DFT results

r2SCAN+rVV10 run on Th3Sr3F16 (space group P31m, #157) finished: total magnetic moment per atom = 0.00 μB/atom
r2SCAN+U run on CaMnO3 (space group R-3), at 300 K finished: lattice thermal conductivity along the a axis within a single 100 nm grain = 6.8 W/m·K, phonon thermal conductivity in the b direction inside one 100 nm grain = 6.8 W/m·K, c-axis lattice thermal conductivity of a single 100 nm grain = 4.9 W/m·K
r2SCAN+rVV10 run on PrCsS2 (space group R-3m, #166) finished: shear modulus = 25.0 GPa, tensile modulus = 62.8 GPa, ν = 0.26, theoretical density = 4.46 g/cm³, K = 43.2 GPa, Ranganathan–Ostoja-Starzewski anisotropy index = 0.66
DFT (r2SCAN) run on Ga4IrNiCo2 (space group R-3m, #166) finished: cell volume per atom = 12.6 A^3/atom
DFT (r2SCAN) run on (101)-oriented Zn5Au5Sr2 surface (space group Cmmm, #65) finished: surface formation energy = 0.81 J/m^2
hybrid DFT (HSE06) run on LaZn4In (space group Cmmm) finished: lowest optical phonon frequency at Γ (imaginary shown as negative) = 57.96 cm^-1
r2SCAN+U run on FeCa2AsO6 (space group P4mm, #99) finished: dNN(As–O) = 1.71 angstrom, dNN(Fe–O) = 1.84 angstrom, dNN(Ca–O) = 2.38 angstrom
DFT (r2SCAN) run on BiNa2SbS4 (space group P2/m, #10) finished: distance to the convex hull = 34 meV atom⁻¹, cohesive energy (E_coh) = 3.16 eV/atom, theoretical density = 4.49 g/cm³, spin-orbit-corrected formation energy per atom = -0.760 eV/atom